Within DFT (PBE), Dy5Tl4 intermetallic (Cmce) is found to have a mass density of 10.32 g cm⁻³, an energy relative to competing phases of 27 meV atom⁻¹ and an electronic DOS g(E_F) of 0.69 per eV per atom.

PtCoO2 (R-3m) was studied in PBE+U, where its average DOS within approximately ±0.2 eV of the Fermi level equals 0.147 states/eV per atom.